DFT results

PdSe (P4₂/mbc, tetragonal), Pd interstitial (Pdᵢ), growth conditions most conducive to defect formation by r²SCAN with HSE06 band edges (remark: further charges may be stable) -> formation energy in the +4 charge state with the Fermi level at the valence band maximum 1.64 eV, formation energy in the +3 charge state with the Fermi level at the valence band maximum 1.27 eV, formation energy in the 0 charge state with the Fermi level at the valence band maximum 1.20 eV
ScCl (R-3m, rhombohedral), (0001) surface by r²SCAN -> work function Φ 4.16 eV
AgPd₂Te₄ (P2/m, monoclinic) by r²SCAN+rVV10 -> electric field gradient (EFG) V_zz at silver nuclei -5.16 ×10²¹ V/m², electric field gradient asymmetry η at the silver nucleus 0.05
Li₂Nb₄O₁₁ (C2/c, monoclinic), hole-type charge carriers by HSE06 with spin–orbit coupling -> thermoelectric power at 900 K and a carrier density of 1e+18 cm⁻³ 814 uV/K, thermoelectric power at 900 K and a carrier density of 1e+19 cm⁻³ 616 uV/K, thermoelectric power at 900 K and a carrier density of 1e+20 cm⁻³ 418 uV/K, thermoelectric power at 900 K and a carrier density of 1e+21 cm⁻³ 226 uV/K
SrCo₂Sn₈ (Cccm, orthorhombic), (001) surface, outermost layer Sr₂Sn₂, subsurface Sn by r²SCAN -> work function Φ 3.26 eV
Ca₃PdPt₈ (R3m, rhombohedral) by r²SCAN -> ε_2^inter(3 eV) 11, ε_2^inter(5 eV) 5.6
BaZr(BO₃)₂ (R-3, rhombohedral), K at the Ba position (KBa) by r²SCAN with HSE06 band edges (remark: further charges may be stable) -> emission bandwidth at 300 K for electron capture by a center of charge 0 0.80 eV
Ba2HfS4 (I4/mmm) by r²SCAN+rVV10 -> dE_g/dP -25.0 meV/GPa, theoretical band gap volume deformation potential 1.60 eV, theoretical volume deformation potential of the minimum direct band gap 2.81 eV, B 64.0 GPa
Rb₃AuF₇ (P4/mbm, tetragonal) by r²SCAN -> atomic volume 18.3 Å³/atom
In(101) on NbO(110) (niobium monoxide structure) by r²SCAN+rVV10 -> work of separation W_sep 2.12 J m-2, work of adhesion (capped at twice the metal surface energy) 1.03 J m-2, wetting angle 0 degrees, equilibrium interfacial distance d_0 2.08 angstrom
PrOsPO (P4/nmm), (101) surface, ending in P over OsO by r²SCAN -> half the trace of the surface stress tensor (tensile positive) 1.3 N/m
Ti9In3O2 (C2) by r²SCAN -> ρλ figure of merit along the worst transport axis 79.3 ×10⁻¹⁶ Ω m²